SrCu2Ag3 in P6/mmm; r²SCAN; absolute value of eQV_zz/h at the copper nucleus 19.0 MHz; frequency of the uppermost Cu NQR line 9.51 MHz; EFG V_zz (Ag) 9.19 ×10²¹ V/m²; EFG asymmetry (Ag) 0.89
HfCrAs2 in P-3m1; r²SCAN; absolute value of eQV_zz/h at the chromium nucleus 5.57 MHz; frequency of the uppermost Cr NQR line 2.79 MHz; EFG V_zz (As) 1.36 ×10²¹ V/m²; EFG asymmetry (As) 0.00; absolute value of eQV_zz/h at the arsenic nucleus 10.2 MHz; frequency of the uppermost As NQR line 5.10 MHz
Ba5MgGa2 in I4/mcm; r²SCAN; absolute value of eQV_zz/h at the gallium nucleus 23.0 MHz; frequency of the uppermost Ga NQR line 11.5 MHz
Y6Ga2S in P2_1/c; r²SCAN; absolute value of eQV_zz/h at the sulfur nucleus 2.81 MHz; frequency of the uppermost S NQR line 1.51 MHz
Zr2TaAu in Pmmm; r²SCAN; absolute value of eQV_zz/h at the tantalum nucleus 1972 MHz; frequency of the uppermost Ta NQR line 408 MHz
Cs4Au2HBr in P2/m; r²SCAN+rVV10; absolute value of eQV_zz/h at the bromine nucleus 5.20 MHz; frequency of the uppermost Br NQR line 2.82 MHz
RhAgZn2 in P4/mmm; r²SCAN; absolute value of eQV_zz/h at the zinc nucleus 3.04 MHz; frequency of the uppermost Zn NQR line 0.911 MHz
C9H11NO3S in P2_1/m; r²SCAN+rVV10; absolute value of eQV_zz/h at the sulfur nucleus 32.0 MHz; frequency of the uppermost S NQR line 18.4 MHz
CuCr(NH3)4O4 in C2/c; r²SCAN+U+rVV10; absolute value of eQV_zz/h at the chromium nucleus 2.01 MHz; frequency of the uppermost Cr NQR line 1.08 MHz
Sc2ZrIr in Cmcm; r²SCAN; absolute value of eQV_zz/h at the zirconium nucleus 36.4 MHz; frequency of the uppermost Zr NQR line 9.67 MHz
BaNiPuS3 in Cmcm; r²SCAN; absolute value of eQV_zz/h at the nickel nucleus 10.9 MHz; frequency of the uppermost Ni NQR line 5.77 MHz
TaVO4 in Cmmm; r²SCAN+U; absolute value of eQV_zz/h at the vanadium nucleus 10.4 MHz; frequency of the uppermost V NQR line 2.22 MHz
Sc2Rh3Zn in P-3m1; r²SCAN; absolute value of eQV_zz/h at the zinc nucleus 2.89 MHz; frequency of the uppermost Zn NQR line 0.868 MHz
C12H16ClN in P2_1; r²SCAN+rVV10; absolute value of eQV_zz/h at the chlorine nucleus 5.39 MHz; frequency of the uppermost Cl NQR line 2.78 MHz
Rb2CeCuCl8 in P-1; r²SCAN+U+rVV10; absolute value of eQV_zz/h at the copper nucleus 64.8 MHz; frequency of the uppermost Cu NQR line 32.4 MHz